Calculated properties

crystal, space group, functional, result
cubic zinc sulfide, -, DFT (PBE), unit cell volume 160.2 Å³; number of atoms in the cell 8
tetragonal RuNb5, "P4/mmm, No. 123", PET-OMat-S (machine-learned potential), unit cell volume (Z = 1) 105.2 Å³
triclinic AlInAg2SeS3, "P1, No. 1", DFT (r2SCAN), unit cell volume 189.3 Å³; number of formula units Z 1
Sn2SSe, R-3m, PET-OMat-S (machine-learned potential), unit cell volume (hexagonal axes) 316.4 Å³; number of formula units Z 3